{"formula": "Sn3Pd2Sr3", "sg": "C2/m", "xc": "r2SCAN", "volume [Å³/atom]": 28.2}
{"formula": "Y2SbSe", "sg": "R-3m", "xc": "r2SCAN", "mean surface energy of the equilibrium shape [J/m²]": 0.558, "share of the equilibrium shape on its main form of face [%]": 99, "flatness of the equilibrium shape": 1, "elongation of the equilibrium shape": 1, "sphericity of the equilibrium shape": 0.81, "formation energy of a 5 nm particle [eV per atom]": -1.571}
{"formula": "SbGaTe3", "sg": "P21/m", "case": "sheet, 1L", "xc": "rVV10", "cleavage energy [J/m2]": 0.34}
{"formula": "SnAg2Te3", "sg": "Cmc21", "xc": "r²SCAN+rVV10", "vibrational free energy (50 K) [meV/atom]": 16, "vibrational free energy (100 K) [meV/atom]": 6, "vibrational free energy (200 K) [meV/atom]": -27, "vibrational free energy (298 K) [meV/atom]": -73, "vibrational free energy (600 K) [meV/atom]": -256, "vibrational free energy (1000 K) [meV/atom]": -560}